Calculated properties

Calculations on NiAs-type MnO [P63/mmc] (start: HSE06) with spin-polarised G0W0@HSE06 yield an E(lowest unoccupied d) − E_CBM (G₀W₀/HSE06) of 1.61 eV.